First-principles data

At the r²SCAN with HSE06 band edges level, Na on Sr's site in SrSeO3 (P21/m) (remark: further charges may be stable) shows a 0–0 transition energy for electron capture starting from charge state 0 of 4.32 eV, a structural relaxation energy after a defect of charge 0 captures an electron of 1.48 eV, an average vibrational quantum for electron capture by a centre of charge 0 of 51 meV, a lower bound on the HR factor for electron capture at charge 0 of 29.0, a classical barrier for electron capture by multiphonon emission at a center of charge 0 of 1.37 eV and a photoluminescence peak energy for radiative recombination of a conduction-band electron with the defect in charge state 0 of 2.84 eV.
According to DFT-PBEsol, Ga3P2As (C2/m) has a min. optical phonon freq. at Γ (imag. as negative) of 58.29 1/cm, a mean phonon thermal conductivity κph at a temperature of 300 K of 26.86 W/m·K and an isotopically pure lattice thermal conductivity κ_pure at room temperature, averaged over x, y and z of 27.50 W/m·K.